First-principles data

According to PET-MAD-S 1.6 (machine-learned potential), In2AlAs3 in I-4m2, no. 119 has a unit cell volume of 317.3 Å³, a number of atoms in the cell of 12 and a volume per atom of 26.44 Å³.
At the r²SCAN+D3(BJ) level, TaWAs2Cl2 in P-6m2 shows a unit cell volume (Z = 1) of 113.7 Å³.
According to r²SCAN+D3(BJ), C2As2Te in P-3m1, no. 164 has a unit cell volume (5 atoms) of 81.42 Å³.
According to PET-OMat-S (machine-learned potential), YSbV2O8 in I-4m2, no. 119 has a unit cell volume (Z = 2) of 333.2 Å³.
At the r2SCAN level, Ge3Ir2Te3 in R-3, no. 148 shows a unit cell volume (hexagonal axes, 96 atoms) of 2194 Å³.
According to r2SCAN, Li5GaPb in R3m has a unit cell volume (hexagonal axes) of 363.9 Å³, a number of formula units Z of 3 and a volume per atom of 17.33 Å³.
At the PBEsol level, Ta2NbN3 in P-62c, no. 190 shows a unit cell volume (12 atoms) of 134.8 Å³.
At the PBEsol level, Mo3Rh in Pm-3n, no. 223 shows a unit cell volume (8 atoms) of 119.5 Å³.
At the r2SCAN level, LaSc4Ni5 in P4/mmm, no. 123 shows a unit cell volume of 166.9 Å³ and a number of formula units Z of 1.
According to r2SCAN, K2Mo3Se4 in Pm-3m, no. 221 has a unit cell volume (Z = 2) of 465.1 Å³.
At the rVV10 level, niobium tin carbide MAX phase shows a unit cell volume of 131.1 Å³, a number of formula units Z of 2 and a volume per atom of 16.39 Å³.
According to PBEsol, Zr5VC2N4 in P-6m2, no. 187 has a unit cell volume of 138.4 Å³ and a number of atoms in the cell of 12.
At the HSEsol level, Rh2Ni2AsP in P4mm, no. 99 shows a unit cell volume (6 atoms) of 71.65 Å³ and a volume per atom of 11.94 Å³.
According to r2SCAN, dimanganese antimonide (Mn2Sb) in P4/nmm, no. 129 (remark: not the ground state; doubtful) has a unit cell volume (6 atoms) of 110.6 Å³.
According to optPBE-vdW, yttrium tantalate (YTaO4) in Cmc21, no. 36 has a unit cell volume of 323.4 Å³ and a number of formula units Z of 4.
According to PET-OMAD-S (machine-learned potential), HfTiSiGe in Pmm2 has a unit cell volume of 131.3 Å³, a number of formula units Z of 2 and a volume per atom of 16.41 Å³.
According to SCAN, TiMnRhSn in F-43m, no. 216 has a unit cell volume (Z = 4) of 234.7 Å³ and a volume per atom of 14.67 Å³.
At the r²SCAN+D4 level, SbBr4Cl in P-1, no. 2 shows a unit cell volume of 379.9 Å³ and a number of formula units Z of 2.
At the r2SCAN level, Y4Ta2Ga3C3 in C2/c shows a unit cell volume of 865.4 Å³ and a number of formula units Z of 4.
At the r2SCAN level, CaScAu2Ge2 in P-3m1, no. 164 shows a unit cell volume (Z = 1) of 122.0 Å³.
According to PBEsol, Y4Hf3ZrSb4 in C2/m has a unit cell volume of 580.5 Å³ and a number of atoms in the cell of 24.
At the rev-vdW-DF2 level, BiAsSe3 in R3m, no. 160 shows a unit cell volume (hexagonal axes) of 389.2 Å³ and a number of formula units Z of 3.
At the r2SCAN level, Y4Cu2ZnGa in R-3m shows a unit cell volume (hexagonal axes, 24 atoms) of 525.4 Å³.
According to r2SCAN, Mg2ScSbN4 in Pmn21, no. 31 has a unit cell volume (Z = 2) of 218.7 Å³ and a volume per atom of 13.67 Å³.